Computed values

crystal; space group; method; energy below which phonons contribute half of the electrical resistivity at 77 K [meV]
SrPdGe3; I4mm; r2SCAN meta-GGA; 12
ScAl3; P63/mmc; r2SCAN meta-GGA; 22
Ni2Ga3; P-3m1; r2SCAN meta-GGA; 18
SrAuIn3; I4mm; r2SCAN meta-GGA; 6.9
Mg2AgAu4Zn; P4/mmm; PBEsol + spin-orbit coupling; 7.1
HfMoP; P-62m; r2SCAN meta-GGA; 16
SrPd2Si2; I4/mmm; r2SCAN meta-GGA; 10
ThPtIn; P-62m; PBEsol + spin-orbit coupling; 9.0
L12 LaTl3; Pm-3m; PBEsol + spin-orbit coupling; 6.8
La2RhIn8; P4/mmm; r2SCAN meta-GGA; 9.4
LaAu2Si2; I4/mmm; r2SCAN meta-GGA; 7.8
rock-salt SnAs; Fm-3m; r2SCAN meta-GGA; 14